Q: What does HSE give for aluminum ruthenium oxide (AlRuO4) [I4_1md]?
A: The cell volume V is 232.8 Å³ and the number of atoms in the cell is 24.

Task: estimate the PET-OMat-S (machine-learned potential) result for lutetium titanium niobium germanide (Lu2TiNbGe2) [P-4m2].
Answer: cell volume V (6 atoms) 121.4 Å³ and volume per atom 20.24 Å³

Task: estimate the MACE-MPA-0 (machine-learned potential) result for zirconium hafnium gallium carbide (ZrHfGaC) [P3m1].
Answer: cell volume V (Z = 4) 267.7 Å³ and volume per atom 16.73 Å³

Task: estimate the r2SCAN+U+rVV10 result for iron tantalum oxide (FeTaO4) [P2/c].
Answer: cell volume V 147.6 Å³ and number of atoms in the cell 12

Q: What does PET-OMat-S (machine-learned potential) give for mercury vanadium fluoride (HgVF6) [R-3]?
A: The cell volume V (hexagonal axes) is 375.9 Å³ and the number of formula units Z is 3.

Q: What does HSE give for yttrium iridium oxide (YIr2O6) [P-31m]?
A: The cell volume V is 111.2 Å³ and the number of atoms in the cell is 9.

Q: What does r²SCAN give for intermetallic LiTlIn [P4mm]?
A: The cell volume V (6 atoms) is 137.3 Å³.

Q: What does GGA-PBE give for ordered CdSe0.5Te0.5 [R3m]?
A: The cell volume V (hexagonal axes, 12 atoms) is 396.7 Å³ and the volume per atom is 33.05 Å³.

Task: estimate the MACE-MPA-0 (machine-learned potential) result for Ru4GeSi [P4/mmm].
Answer: cell volume V 94.67 Å³, number of formula units Z 1 and volume per atom 15.78 Å³

Q: What does PET-OMAD-S (machine-learned potential) give for intermetallic Hf2Ti2In [Immm]?
A: The cell volume V (10 atoms) is 195.7 Å³.

Q: What does r²SCAN give for low-temperature monoclinic BiPO4?
A: The cell volume V (24 atoms) is 296.9 Å³.

Q: What does r²SCAN give for Ta4CuGe [I422]?
A: The cell volume V is 195.4 Å³ and the number of formula units Z is 2.

Task: estimate the GGA-PBE result for lithium gallium aluminum germanide (Li2GaAlGe2) [Ima2].
Answer: cell volume V (48 atoms) 880.6 Å³ and volume per atom 18.35 Å³

Q: What does GGA-PBEsol give for rock-salt NbC [Fm-3m]?
A: The cell volume V is 88.20 Å³ and the number of formula units Z is 4.

Q: What does WC give for fcc Pd?
A: The cell volume V is 58.89 Å³ and the number of atoms in the cell is 4.

Q: What does r²SCAN give for PtSnTe [Pca21]?
A: The cell volume V is 280.6 Å³, the number of atoms in the cell is 12 and the volume per atom is 23.38 Å³.

Q: What does LAK give for yttrium scandium indium nitride (YSc2InN4) [P2/m]?
A: The cell volume V is 103.0 Å³, the number of formula units Z is 1 and the volume per atom is 12.88 Å³.

Q: What does PET-OMat-S (machine-learned potential) give for In2Sc2Se3Te3 [Imm2]?
A: The cell volume V (20 atoms) is 592.0 Å³ and the volume per atom is 29.60 Å³.

Q: What does r²SCAN give for manganese aluminum vanadium selenide (MnAl2VSe5) [P3m1]?
A: The cell volume V (9 atoms) is 207.9 Å³ and the volume per atom is 23.10 Å³.

Task: estimate the r2SCAN+SOC result for sodium scandium cadmium chloride (NaScCdCl6) [P3].
Answer: cell volume V (9 atoms) 197.2 Å³

Q: What does HSEsol give for intermetallic Ti3NiCu8 [P-3m1]?
A: The cell volume V (Z = 1) is 150.1 Å³ and the volume per atom is 12.51 Å³.

Task: estimate the r2SCAN+rVV10 result for K4Sr2SnP4 [Cc].
Answer: cell volume V 1335 Å³ and number of formula units Z 4

Task: estimate the PBE+D3(BJ) result for cadmium gallium arsenide (CdGa2As2) [Cmmm].
Answer: cell volume V 203.9 Å³, number of formula units Z 2 and volume per atom 20.39 Å³

Q: What does r²SCAN give for ytterbium magnesium hydride (YbMgH4) [Cmc2_1]?
A: The cell volume V is 255.1 Å³ and the number of atoms in the cell is 24.